compound & theory & work of separation per unit area [J/m²] & shortest interatomic distance across the interface [angstrom] & interface dipole barrier [eV] \\
\hline
ScAl$_{3}$C$_{3}$ (10$\bar{1}$0)/MoSe$_{2}$ (0001) stack, coincidence cell 2 & r²SCAN+rVV10 & 0.422 & 2.63 & -0.123 \\
cubic GeTe (100)/CaCN$_{2}$ (01$\bar{1}$2) stack, coincidence cell 2 & r²SCAN+rVV10 & 0.408 & 2.19 & 0.973 \\
K$_{2}$S$_{3}$ (110)/MgGeAs$_{2}$ (100) stack & r²SCAN+rVV10 & 0.529 & 2.34 & -1.09 \\
CuGaSe$_{2}$ (110)/MgTe$_{2}$ (110) stack & r²SCAN+rVV10 & 0.49 & 2.62 & 0.18 \\